Simulation summary

Crystal, Symmetry, Theory, Remark, Result
γ-WO₃, -, hybrid DFT (HSE06), -, cell volume V 445.1 Å³; number of formula units Z 8
V2Ru3Cu, P4/mmm, DFT (r2SCAN), -, cell volume V (6 atoms) 78.64 Å³
BaPbCaWO6, I-4, vdW-DF2, -, cell volume V (20 atoms) 313.8 Å³
HfWZr₂Si₄, "Pm, #6", DFT (LDA), -, cell volume V 127.5 Å³; number of atoms in the cell 8; volume per atom 15.94 Å³
Ti₃HfO₈, "P422, #89", MACE-MPA-0 (machine-learned potential), -, cell volume V 121.4 Å³; number of atoms in the cell 12
TaAg8, I4/mmm, DFT-PBEsol, -, cell volume V 302.1 Å³; number of atoms in the cell 18
FeSe, "P6₃/mmc, #194", DFT-PBEsol, -, cell volume V 58.03 Å³; number of atoms in the cell 4
Cd₂Mg₂RbKCs₂Sb₄, "Fmm2, #42", DFT (r2SCAN), -, cell volume V 1703 Å³; number of formula units Z 4
PbOsO3, P-1, DFT (r2SCAN), -, cell volume V 167.1 Å³; number of formula units Z 2; volume per atom 16.71 Å³
GaInZn₂Sr, "I4mm, #107", PET-MAD-S 1.6 (machine-learned potential), -, cell volume V (10 atoms) 220.4 Å³
Nb₃GaN₆, "P3̄m1, #164", DFT (r2SCAN), -, cell volume V (40 atoms) 476.0 Å³; volume per atom 11.90 Å³
NbTaLi₂O₆, "C2, #5", DFT (LDA), -, cell volume V 227.9 Å³; number of formula units Z 2; volume per atom 11.39 Å³
Si₂GeO₆, "C2, #5", DFT (r2SCAN), -, cell volume V 233.0 Å³; number of atoms in the cell 18; volume per atom 12.95 Å³
AgLu₂C, "R3̄m, #166", r²SCAN+SOC, -, "cell volume V (hexagonal axes, Z = 3) 229.7 Å³; volume per atom 19.14 Å³"
Sn₂V, "Fddd, #70", DFT (r2SCAN), -, cell volume V (48 atoms) 994.1 Å³; volume per atom 20.71 Å³
Cu₂NaRbSe₂, "P3̄m1, #164", PET-OMat-S (machine-learned potential), -, cell volume V (6 atoms) 141.2 Å³
PbAuCsTe₂, "Cmme, #67", DFT (LDA), -, cell volume V (Z = 4) 719.8 Å³
PdCoHf₂, "Amm2, #38", DFT-PBEsol, -, cell volume V (8 atoms) 133.3 Å³
Zn₂RbCsI₆, "Cm, #8", DFT-PBEsol, doubtful: it relaxed to a cell whose proportions differ from the given one's by over 8%, cell volume V 841.3 Å³; number of formula units Z 2
VTi₅C₅, "C2/m, #12", DFT (r2SCAN), -, cell volume V (22 atoms) 236.3 Å³
Rb2KAsCl5F, I4mm, PBEsol+D3(BJ), -, cell volume V (Z = 2) 539.4 Å³; volume per atom 26.97 Å³
Mg₂Ga₂C₅N₁₀, "P1, #1", r²SCANh, -, cell volume V (19 atoms) 251.8 Å³; volume per atom 13.25 Å³
Tl2HgTe2, P21/m, SG4, -, cell volume V 307.6 Å³; number of formula units Z 2
PtNiGe2, Pm, DFT (r2SCAN), -, cell volume V 238.8 Å³; number of formula units Z 4
GaIn₃As₄, "P4̄m2, #115", r²SCAN+SOC, -, cell volume V 216.0 Å³; number of atoms in the cell 8
K₄HClBr₂, "P2/m, #10", DFT-PBEsol, -, cell volume V (8 atoms) 249.6 Å³
ZnBeSeTe, "R3m, #160", hybrid DFT (HSE06), -, "cell volume V (hexagonal axes, Z = 3) 272.3 Å³; volume per atom 22.69 Å³"
RuLaCa₂O₆, "C2/m, #12", hybrid DFT (HSE06), -, cell volume V 276.5 Å³; number of atoms in the cell 20
GeSiO₄, "P3̄m1, #164", DFT (r2SCAN), -, cell volume V 224.3 Å³; number of atoms in the cell 12
Mg2InO2(BO3), Pbam, DFT (r2SCAN), -, cell volume V 372.6 Å³; number of formula units Z 4
Al₄AgNiIr₂, "Cmmm, #65", AM05, -, cell volume V (16 atoms) 216.3 Å³; volume per atom 13.52 Å³
Al₂InSc₃N₆, "P3m1, #156", PET-OMAD-S (machine-learned potential), -, cell volume V (12 atoms) 125.1 Å³